SrCu3Sn4O12 [Im-3]
functional: r2SCANh
enthalpy of formation: -1.7 eV/atom

AlN (0001)B/SrMg2N2 (0001) heterojunction, lattice match 2
functional: r2SCAN+rVV10 with HSE06 band edges
VBO (AlN relative to SrMg2N2): 1.12 eV
CBO (AlN relative to SrMg2N2): 3.81 eV

Nb4B2SnAs [#187]
functional: SevenNet-l3i5 (machine-learned potential)
bulk elastic modulus: 141 GPa

Ir2NbTi5 [#115], 193Ir Mössbauer spectrum
functional: r2SCAN
δ(Ir) relative to metallic Ir: 1.97 mm/s